Task: estimate the r2SCAN result for Pt5Li (space group C2/m).
Answer: mean bond length between the Li site and its 12 nearest neighbours 2.727 angstrom

Q: What does r2SCAN give for ZrCu₂Ge₂ (space group I4/mmm)?
A: The bare conduction-electron plasma energy Ep is 4.29 eV, the minimum unscreened plasma energy over polarizations is 4.11 eV, the position of the lowest plasmon resonance is 16.95 eV, the −ε1/ε2 at 633 nm is 0.09, the opaque-surface solar absorptance α_sol is 41 % and the daylight transmission at 10 nm thickness is 22 %.

Task: estimate the r2SCAN result for CuTi₂O₅ (space group C2/c) (temp. 300 K).
Answer: median mean free path of heat-carrying phonons 20 nm, median group velocity vg of the heat carriers 3.5 km s⁻¹ and median phonon scattering time for heat-carrying modes 5.0 ps

Q: What does HSE06 give for CuNiO₂ (space group I4₁22) ((100) plane strained biaxially by +1%)?
A: The calculated electronic band gap is 0.00 eV.
As measured, CuNiO2 (phase not stated) has a band gap of 2.4 eV (sol-gel film on p-Si).

Q: What does r2SCAN give for LaPtSn₃ (space group Cmmm)?
A: The bare conduction-electron plasma energy Ep is 3.68 eV, the minimum unscreened plasma energy over polarizations is 2.07 eV, the position of the lowest plasmon resonance is 12.75 eV, the opaque-surface solar absorptance α_sol is 45 %, the daylight transmission at 10 nm thickness is 23 % and the spectral width of the indefinite-permittivity range is 0.00 eV.

Task: estimate the r2SCAN result for La₃Rh₉B₂As (space group P3̄m1).
Answer: imaginary part of the dielectric constant due to interband transitions at 3 eV 16 and imaginary part of the dielectric constant due to interband transitions at 5 eV 11

Task: estimate the r2SCAN result for Ti₄Ir₃Cu (space group Fmmm).
Answer: cell volume per atom 14.7 A^3/atom

Q: What does r2SCAN+U+rVV10 give for BiTiSiO₅ (space group P2₁/c)?
A: The maximum local magnetic moment is 0.68 μB, the μ_0M_s is 0.00 T and the lowest energy among non-FM spin configurations, referenced to FM is -1 meV per magnetic atom.

Task: estimate the HSE06 result for MgFe₂RuO₆ (space group R3).
Answer: calculated electronic band gap 1.60 eV

Q: What does r2SCAN+rVV10 give for Rb₃NpPu₂S₆ (space group C2/m)?
A: The average net Bader charge per Rb atom is 0.80 e, the average net Bader charge per Np atom is 1.90 e, the average net Bader charge per Pu atom is 1.82 e and the average net Bader charge per S atom is -1.32 e.

Q: What does r2SCAN give for Ti₂Rh₃Pt₃ (space group Pmmm)?
A: The Vzz at the Ti nucleus is 0.04 ×10²¹ V/m², the η of the EFG at Ti is 0.69, the magnitude of e²qQ/h at the Ti site is 0.242 MHz and the highest Ti NQR frequency is 0.049 MHz.

Task: estimate the HSE06 result for Ba₂LaGaSe₅ (space group Cmc2₁).
Answer: calculated minimum direct band gap 1.76 eV and calculated band gap with SOC 1.68 eV

Q: What does r2SCAN give for ZrNiIn₅ (space group P4/mmm)?
A: The average net Bader charge per Zr atom is 1.20 e, the average net Bader charge per Ni atom is -0.48 e and the average net Bader charge per In atom is -0.14 e.

Q: What does r2SCAN give for Hf3Ni2Cu4 (space group P-62m)?
A: The magnitude of e²qQ/h at the Ni site is 23.0 MHz and the highest Ni NQR frequency is 11.5 MHz.

Q: What does r2SCAN+rVV10 give for CsBiZn2Cl8 (space group R-3)?
A: The barycentre of the filled part of the Zn 3d band referenced to the valence band edge Ev is -5.28 eV, the 3p-projected electron count per Cl site in the occupied bands is 5.6 and the barycentre of the filled part of the Cl 3p band referenced to the valence band edge Ev is -1.78 eV.

Task: estimate the r2SCAN result for PtHfO₄ (space group Imma).
Answer: cell volume per atom 11.6 A^3/atom

Task: estimate the r2SCAN+rVV10 result for amorphous Hf33Al29La25Zr13 oxide (remark: a learned potential made the glass).
Answer: ion-clamped dielectric constant 3.88 and zero-frequency dielectric constant 17.7

Task: estimate the HSE12 result for YHfB₄ (space group P6/mmm).
Answer: DOS near EF (about ±0.2 eV) 0.171 states/eV per atom, Hill-averaged shear modulus GH 225.4 GPa, E_VRH 500.8 GPa, C11 536.0 GPa, C12 39.49 GPa and C13 86.89 GPa

Task: estimate the r2SCAN+rVV10 result for P4₂/nmc HfO₂(001) on top of P2/c ScNbO₄(010).
Answer: interfacial work of separation 2.05 J/m², minimum interfacial distance 2.23 angstrom and interface dipole Δ 0.95 eV

Task: estimate the r2SCAN+rVV10 result for Ga₂SnTe (space group I4̄2d) (temp. 300 K).
Answer: phononic part of the thermal conductivity for heat flow along the crystallographic a axis 9.7 W/m-K, b-direction phonon thermal conductivity kph 9.7 W/m-K and lattice thermal conductivity along [001] 8.5 W/m-K

Task: estimate the r2SCAN result for Na₂Li₂B₂O₅ (110) (space group Cmcm) (outermost layer a half-occupied layer of Na, subsurface Na).
Answer: outward shift δz of outer Na atoms with respect to mid-slab -0.28 angstrom

Q: What does r2SCAN give for Mg₅NiO₆ (space group C2/m)?
A: The magnetic moment is 0.00 μB per atom.

Q: What does r2SCAN, for the best-conducting or the mean polarisation give for TmTa₃C₄ (space group Cmmm) (remark: above a zero of ε1 at 1.84 eV that is too damped to count)?
A: The lowest plasmon energy for the most conductive or the average polarisation is 22.30 eV.

Task: estimate the r2SCAN+rVV10 result for C₁₄H₁₂Cl₂OS (space group P1).
Answer: mean Bader atomic volume of carbon 10.7 Å^3, mean Bader atomic volume of hydrogen 6.3 Å^3, mean Bader atomic volume of oxygen 17.9 Å^3, mean Bader atomic volume of sulfur 16.3 Å^3 and mean Bader atomic volume of chlorine 29.7 Å^3

Q: What does r2SCAN give for Hf₂TiNi₄Ge₄ (space group Immm)?
A: The maximum ρλ over the transport axes is 52.5 ×10⁻¹⁶ Ω m².

Task: estimate the PBEsol result for Rb₄BiAsSb₄ (space group Fmm2) (remark: doubtful: it relaxed to a cell whose proportions differ from the given one's by over 8%; without LO-TO splitting).
Answer: highest phonon wavenumber at q = 0 (without LO–TO splitting) 220 cm⁻¹

Q: What does r2SCAN+rVV10 shifted to the HSE06 gap give for Li₆CdI₈ (space group Fm3̄m)?
A: The optical absorption edge at 10 μm⁻¹ (direct transitions only) is 4.82 eV, the linear absorption coefficient (direct transitions, 589 nm) is 0.00 per μm and the ideal solar cell efficiency for a 0.5 μm thick absorber with direct absorption only is 1.6 %.

Q: What does r2SCAN give for TlVO₂(SO₄)·3H₂O (space group P2₁)?
A: The main Raman peak position is 878 cm⁻¹, the area % of the strongest Raman peak is 12, the absolute Raman efficiency of the dominant peak is 150 ×10⁻⁹ per cm per sr, the total Raman scattering efficiency is 1200 ×10⁻⁹ per cm per sr and the average electronic permittivity εel is 3.00.

Q: What does r2SCAN+U give for Ba₃Fe₂O₈ (space group C2/m)?
A: The incompressibility is 75 GPa.

Q: What does r2SCAN with HSE06 band edges give for a N dopant on an O site (NO) in WSb₂O₆ (space group P1̄) (2i site at (0.02, 0.74, 0.94), under the growth conditions most favorable for the defect)?
A: The midgap formation energy is 2.51 eV.

Task: estimate the r2SCAN result for Sb-121 Moessbauer spectrometry of CaBe2Ge2-type SrPd₂Sb₂.
Answer: mean isomer shift δ with respect to InSb 0.25 mm/s

Task: estimate the HISS result for CuAg₄Zn₄ (space group I4/mmm) (lattice fixed to that of AuAg₄Zn₄).
Answer: DOS near EF (about ±0.2 eV) 0.251 states/eV per atom